tetragonal copper chromite [I4$_1$/amd] (double counting: fixed, kelvin: 600) was studied in r2SCAN+DMFT at 600 K with a fixed double counting, paramagnetic, where its paramagnet's largest lasting local moment along one axis by DMFT equals 2.90 μB.